Calculations on tetragonal calcium copper silver arsenide (Ca2Cu3AgAs4) [P-4m2, tetragonal] with DFT-r2SCAN yield an unscreened Drude plasma frequency ħω_p of 4.25 eV, a minimum unscreened plasma energy over polarizations of 2.29 eV, an energy of the lowest plasmon mode of 14.80 eV, a solar absorptance αs (opaque) of 49 %, a visible transmittance T_vis at a film thickness of 10 nm of 35 % and a spectral width of the indefinite-permittivity range of 0.74 eV.
With r2SCAN with HSE06 band edges, we obtain for a P vacancy in monoclinic ordered ZnSiAs1.5P0.5 [C2, monoclinic] (in the growth that favours it most) (remark: further charges may be stable) a formation energy at the VBM for charge state +1 of 1.62 eV, a formation energy at the VBM for charge state 0 of 2.42 eV, a formation energy at the VBM for charge state -1 of 3.19 eV, a formation energy at the VBM for charge state -2 of 4.64 eV and a formation energy at the VBM for charge state -3 of 6.52 eV.
With DFT-r2SCAN, we obtain for tetragonal intermetallic MgPd5Ag4 [P4/mmm, tetragonal] an ε1 at 633 nm of -7.3 and an ε2 at 633 nm of 17.
With DFT-r2SCAN, we obtain for monoclinic Mn4Se3S2 [C2/m, monoclinic] a formation enthalpy of -0.88 eV atom⁻¹.